Simulation summary

## ordered PbS0.75Se0.25 [P4/mmm]
SCAN+rVV10 results
unit cell volume: 214.9 Å³
number of atoms in the cell: 8
volume per atom: 26.86 Å³

## Be4N2O [Fd-3m]
r2SCAN results
unit cell volume (56 atoms): 387.5 Å³

## Pb2Pd3S2 [R-3m]
r2SCAN results
unit cell volume (hexagonal axes, 21 atoms): 437.4 Å³

## RbNiO2 [C2/m]
r2SCAN results
unit cell volume: 102.2 Å³
number of atoms in the cell: 8

## Cu2KNaSe2 [P-3m1]
r2SCAN results
unit cell volume: 131.9 Å³
number of formula units Z: 1

## Zn3SSe2 [Cmcm]
PBE results
unit cell volume: 665.9 Å³
number of atoms in the cell: 24

## InZr4Te8 [R-3m]
r2SCAN+rVV10 results
unit cell volume (hexagonal axes, Z = 3): 1273 Å³

## F2Li6MgMoO6 [Fm-3m]
r2SCAN results
unit cell volume: 531.2 Å³
number of atoms in the cell: 64
volume per atom: 8.300 Å³